First-principles data

With r²SCAN, we obtain for SrCu3Zn in Imma, #74 an interband part of Im ε(ω) at a photon energy of 3 eV of 6.2 and an interband part of Im ε(ω) at a photon energy of 5 eV of 4.0.
Calculations on TiMnFeSb in F-43m, #216 with r²SCAN yield an electron occupation of the 3d subshell per titanium atom of 3.1, an occupied Ti 3d band center relative to the Fermi level of -2.19 eV, an electron occupation of the 3d subshell per manganese atom of 5.9, an occupied Mn 3d band center relative to the Fermi level of -2.84 eV, an electron occupation of the 3d subshell per iron atom of 6.9 and an occupied Fe 3d band center relative to the Fermi level of -2.73 eV.
Calculations on the (0 1 0) facet of YAu in Cmcm, #63 (Y termination above Au) with r²SCAN yield a Δz of surface Y (positive away from the slab center) of -0.09 Å.
With GGA-PBEsol, we obtain for Sc6Al2BO in Fm-3m, #225 a mean density of states in a window of roughly ±0.2 eV centred on EF of 0.345 states/eV per atom, a Voigt–Reuss–Hill shear modulus of 76.57 GPa, a modulus of elasticity (Hill average) of 182.2 GPa, a C11 of 207.6 GPa, a C12 of 42.88 GPa and a C44 of 72.94 GPa.
With r²SCAN, we obtain for the (11-1) surface of KTcO(AsO4) in C2/c a surface energy of 0.54 J/m2.
With GGA-PBEsol, we obtain for Ba2P in Pnnm a calculated electronic band gap of 0.00 eV.
Calculations on TaAgAu2 in R3m, #160 with r²SCAN yield an average partial charge on tantalum by Bader partitioning of 0.90 e, an average partial charge on silver by Bader partitioning of 0.08 e and an average partial charge on gold by Bader partitioning of -0.49 e.
With r²SCAN, we obtain for In migration by the interstitial mechanism in HfSiO4 in I41/amd (zircon-type, charge +3) a migration energy (Em) parallel to [0 0 1] of 0.39 eV and an upper bound on the 3D migration barrier of 1.66 eV.
Calculations on Nd(Sr) in tetragonal strontium tungstate with r2SCAN with HSE06 band edges (remark: further charges may be stable) yield a 300 K emission peak width (FWHM) for capture of a VBM hole by the 0 charge state of 0.70 eV.
Calculations on Ag3PS4(110) with a monoclinic MoTe2(001) overlayer with r2SCAN+rVV10 yield a minimum distance across the interface d_min of 2.84 Å and an interfacial dipole shift of -0.75 eV.
With BEEF-vdW, we obtain for TaAg5 in P-62m, #189 a volume per atom of 18.1 A^3/atom.
Calculations on O on N's site in BeCN2 in I-42d with DD-RSH-CAM yield a transition level ε(+/-) measured from the VBM of 3.87 eV and a transition level ε(+/-) measured down from the CBM of 3.38 eV.